Calculated properties

crystal, functional, minimum distance across the interface d_min [angstrom], interface dipole (ID) [eV]
WSi2 (110)/Cs2S3 (110) junction, r2SCAN+rVV10, 2.38, 1.62